r²SCAN gives tetragonal Ca2Ag6P5 (I4/mmm, no. 139) a ⟨ε2^inter⟩ (800–2500 nm) of 12.
r2SCAN+rVV10 predicts that triclinic CrHfTiO7 (P-1, no. 2) has a formation enthalpy of -2.8 eV/atom.
optB88-vdW predicts that Ca2NiAuIn4 (Amm2) has a density of electronic states g(E) within roughly 0.4 eV on either side of the Fermi level of 0.422 states/eV per atom.
r2SCAN+rVV10 predicts that a sheet of trigonal Pb2GeBr6 (P-31m, no. 162) (2 layers) has an energy of cleavage of 0.2 J/m^2.
r2SCAN+rVV10 shifted to the HSE06 gap gives orthorhombic K2Ag2TiS4 (C222, no. 21) a n (E ∥ a, λ = 589 nm) of 2.42, a nb(589 nm) of 2.38 and a refractive index nc at 589 nm of 2.41.
r²SCAN predicts that tetragonal PuCoBC (P4/nmm, no. 129) has a DOS at the Fermi level (SOC included) of 0.62 per eV per atom.
r²SCAN predicts that chalcopyrite-type ZnSnSb2 (+3% uniaxial strain along [100], other dimensions held) has a mean NN distance of 2.721 Å, a distance from tin to the closest atom in its first coordination shell of 2.857 Å and a first-shell Sn bond distance (max.) of 2.860 Å.
r²SCAN predicts that the 121Sb Mössbauer spectrum of TiSb (Cmcm) has an average Mössbauer isomer shift (IS) referenced to InSb of 0.80 mm/s.
r2SCAN+U gives Zn2Mn3O8 (Pmn21) an elastic constant C11 of 354 GPa, an elastic constant C12 of 121 GPa, an elastic constant C13 of 99.5 GPa, an elastic constant C22 of 319 GPa, an elastic constant C23 of 98.8 GPa and an elastic constant C33 of 210 GPa.
r²SCAN gives orthorhombic ErCd3 (Cmcm, no. 63) an unscreened Drude plasma frequency ħω_p of 4.87 eV, a smallest eigenvalue of the unscreened plasma frequency tensor of 4.08 eV, a lowest plasmon energy of 10.59 eV, a quasi-static Q_LSPR (−ε1/ε2) at 633 nm of 0.50, a solar absorptance of an opaque sample of 36 % and a visible light transmission (VLT) through a 10 nm film of 28 %.
r2SCAN+U predicts that orthorhombic CsCuNiF5 (Imma, no. 74) has an electron m* (∥ c) of 1.7 m₀, an effective electron mass in the b direction of 2.3 m₀ and an electron effective mass me* along the a direction of 11 m₀.
r²SCAN predicts that monoclinic ZnBeSe2 (Cm, no. 8) (at 300 K) has a phonon frequency below which 50% of the heat is carried of 51 1/cm and a phonon frequency below which 90% of the heat is carried of 122 1/cm.
r²SCAN gives orthorhombic VCr (Imma, no. 74) a bare plasma frequency ωpl of 5.44 eV, an rms band velocity at the Fermi level of 3.95 ×10⁵ m/s, an electrical resistivity times electron MFP of 7.36 ×10⁻¹⁶ Ω m², a minimum unscreened plasma frequency of 4.55 eV, a largest principal plasma frequency of 6.34 eV and a resistivity × MFP along the best axis of 5.29 ×10⁻¹⁶ Ω m².
r²SCAN gives orthorhombic YRh3Ge2 (Imma, no. 74) an elastic constant C11 of 339 GPa, an elastic constant C12 of 111 GPa, an elastic constant C13 of 122 GPa, an elastic constant C22 of 285 GPa, an elastic constant C23 of 88.7 GPa and an elastic constant C33 of 263 GPa.
r2SCAN+rVV10 with HSE06 band edges gives Pm-3n V3Sn(110) on Cmc21 BaMgF4(010) (remark: this method failed a lab check: a barrier's change between two metals on one substrate) a barrier height ΦBn of 1.83 eV and a barrier height ΦBp of 7.63 eV.
r²SCAN predicts that tetragonal Sc5CuIn4 (P4/mmm, no. 123) has a G of 39.5 GPa, an elastic modulus of 101 GPa, a Poisson's ratio σ of 0.28, a ρ_calc of 5.83 g/cm3, a bulk modulus under hydrostatic loading of 75.5 GPa and a universal anisotropy index (5G_V/GR + KV/KR − 6) of 1.3.
r²SCAN gives the trigonal KCaBe2(BO3)2F (11-20) surface (P-31c, no. 163) (terminated by O over O and O) an E_surf of 1.1 J/m^2.
SevenNet-l3i5 (machine-learned potential) gives K2GeBr6 (I4/m) a single-crystal elastic constant C11 of 17.85 GPa, a single-crystal elastic constant C12 of 6.29 GPa, a single-crystal elastic constant C13 of 9.24 GPa, a single-crystal elastic constant C33 of 14.50 GPa and a single-crystal elastic constant C44 of -0.30 GPa.
r²SCAN gives tetragonal Zr4N5 (I4/m, no. 87) (+1.6% biaxial strain in the (001) plane, other dimensions held) a density of electronic states g(E) within roughly 0.2 eV on either side of the Fermi level of 0.210 states/eV per atom, a strain-induced change in total energy of 7.797 meV/atom and an avg. in-plane stress (+ = tension) of 5.896 GPa.
HSE06 predicts that KCa2Mo2O8(OH)·H2O (Cm) has a theoretical Eg of 6.0 eV.
MVS gives monoclinic CuP2MoSe6 (C2, no. 5) a theoretical Eg of 0.6 eV.
PBEsol predicts that triclinic La4Ni3PtO10 (P-1, no. 2) (remark: doubtful) has a volume of 13 Å³/atom.
r²SCAN gives rhombohedral LaScZn17 (R3m, no. 160) an ε′(633 nm) of 1.1 and an imaginary part of the dielectric constant at a wavelength of 633 nm of 34.
rVV10 gives cubic RuSe2 a formation enthalpy of -0.4 eV/atom. When RuSe2 (Pa-3) is measured, the formation enthalpy is -175.3 kJ/mol (298.15 K, weighted average of second- and third-law evaluations, selenium vapour pressure).